Simulation summary

Fe2Ti3P6O24Te (P1)
functional: r²SCAN+U shifted to the HSE06 gap
refractive index n at 36° from [010] (λ = 589 nm): 1.60
refractive index at 589 nm in a direction 58° from the a axis: 1.84
refractive index at 589 nm at 53° to the c axis: 1.85

Sr2Rh intermetallic (Fm-3m), (110)-oriented surface, half a layer of Sr2Rh termination above Sr2Rh
functional: DFT (r2SCAN)
surface energy σ: 0.55 J m⁻²

aluminum bismuth antimonide Al2BiSb (I-42d), O on the Sb site, in the growth environment that most promotes this defect
functional: r²SCAN+rVV10 with HSE06 band edges
formation energy with the Fermi level at midgap: 3.13 eV

potassium thallium bismuth bromide KTl2BiBr6 (R3)
functional: r²SCAN+rVV10
number of 3p electrons per potassium atom in filled states: 6.0
centre of gravity of the occupied K 3p states with respect to the top of the valence band: -12.13 eV
number of 6s electrons per thallium atom in filled states: 2.0
centre of gravity of the occupied Tl 6s states with respect to the top of the valence band: -3.24 eV
number of 6p electrons per thallium atom in filled states: 0.8
number of 6s electrons per bismuth atom in filled states: 2.0